Calculated properties

crystal & symmetry & functional & result \\
\hline
CdHg$_{3}$Tl$_{4}$Cl$_{4}$ & I$\bar{4}$2m & PET-OMat-S (machine-learned potential) & cell volume V (24 atoms) 785.1 Å³ \\
Ti7Rh & C2/m & DFT (PBE) & volume of the conventional unit cell (16 atoms) 265.1 Å³ \\
Rb$_{2}$CoF$_{4}$ & I4/mmm & r2SCAN+rVV10 & unit cell volume (14 atoms) 228.8 Å³ \\
Mn2AlPd9 & P-3m1 & r2SCAN+rVV10 & unit cell volume (12 atoms) 174.4 Å³ \\
τ-Ti$_{3}$Co$_{20}$B$_{6}$ & - & r2SCAN meta-GGA & unit-cell volume 1146 Å³; number of atoms in the cell 116 \\
CsRbRuCl$_{4}$Br$_{2}$ & I$\bar{4}$m2 & r2SCAN meta-GGA & unit-cell volume 548.7 Å³; number of formula units Z 2 \\
KSe & P$\bar{6}$2m & r2SCAN meta-GGA & unit cell volume (12 atoms) 417.4 Å³ \\
VRh$_{3}$ & Pm$\bar{3}$m & TPSS & cell volume V (Z = 1) 53.89 Å³ \\
Co$_{8}$Si$_{3}$Ge & Pm & MACE-MPA-0 (machine-learned potential) & unit cell volume 130.3 Å³; number of formula units Z 1; volume per atom 10.86 Å³ \\
AgInTe$_{2}$ & Pca2$_{1}$ & DFT-LDA & unit cell volume (16 atoms) 526.6 Å³ \\
gamma-LiAlO$_{2}$ & - & SevenNet-0+D3(BJ) (machine-learned potential) & unit cell volume 167.8 Å³; number of formula units Z 4 \\
K$_{3}$CrH$_{6}$ & Fm$\bar{3}$m & DFT (PBEsol) & cell volume V (40 atoms) 594.2 Å³ \\